| Compound | Symmetry | Theory | Splitting of the top two valence bands [eV] |
|---|---|---|---|
| LiTlPtF$_{6}$ | P$\bar{3}$1c | r²SCAN | 0.09 |